DFT results

Task: estimate the HSE06 + spin-orbit coupling result for Ge0.875Sn0.125/Si on Si0.03Ge0.97(110).
Answer: conduction-band offset (second layer minus the first layer) -0.246 eV, valence-band offset (first layer minus the second layer) 0.848 eV, theoretical bandgap of the first layer 0.253 eV and theoretical bandgap of the second layer 0.855 eV

Q: What does r2SCAN+U give for monoclinic Ge2MoO6 (C2/c, #15)?
A: The electron effective mass me* at 16° from c is 2.6 m_0, the electron effective mass along [010] is 5.0 m_0 and the effective mass of conduction electrons along a direction inclined 16° to the reciprocal lattice vector a* is 6.8 m_0.

Q: What does r2SCAN give for tetragonal Sn3CuRh4Sr2 (P-4m2, #115)?
A: The mean Bader effective charge QB of Sr is 1.41 e, the mean Bader effective charge QB of Rh is -0.88 e, the mean Bader effective charge QB of Cu is -0.04 e and the mean Bader effective charge QB of Sn is 0.25 e.

Task: estimate the OFR2 result for ZrCo3B2 (P6/mmm).
Answer: average DOS within approximately ±0.2 eV of the Fermi level 0.526 states/eV per atom

Task: estimate the r2SCAN result for orthorhombic Pt4RhNb (Cmmm, #65).
Answer: minimum niobium–platinum bond distance d_min 2.71 angstrom and minimum rhodium–platinum bond distance d_min 2.73 angstrom

Task: estimate the PBEsol on HSE06 bands + spin-orbit coupling result for gallium nitride (GaN) (+2% biaxial strain in the (10-10) plane).
Answer: direction-averaged μe at room temperature 1938 cm² V⁻¹ s⁻¹, average electron mobility in the strained plane at room temperature 1979 cm² V⁻¹ s⁻¹, electron drift mobility at room temperature, perpendicular to the strain plane 1856 cm² V⁻¹ s⁻¹, isotropically averaged hole mobility (T = 300 K) 135.2 cm² V⁻¹ s⁻¹, hole mobility at room temperature averaged over directions in the strained plane 56.92 cm² V⁻¹ s⁻¹ and component of the hole mobility tensor normal to the strained plane at room temperature 291.8 cm² V⁻¹ s⁻¹
Experimentally, unstrained GaN (wurtzite, P63mc) has an electron mobility of 0.1 m²/(V s) (300 K) and a hole mobility of 30 cm²/(V s) (highest value).

Task: estimate the r2SCAN result for monoclinic Zn8AuPd3 (C2/m, #12).
Answer: Fermi-level DOS projected onto Pd 4d orbitals (per eV per Pd atom) 0.27, Fermi-level DOS projected onto Au 5d orbitals (per eV per Au atom) 0.095 and Fermi-level DOS projected onto Zn 3d orbitals (per eV per Zn atom) 0.005

Q: What does r2SCAN+rVV10 give for cubic BiIrZr (F-43m, #216)?
A: The rigidity modulus is 64 GPa and the modulus of elasticity in tension is 169 GPa.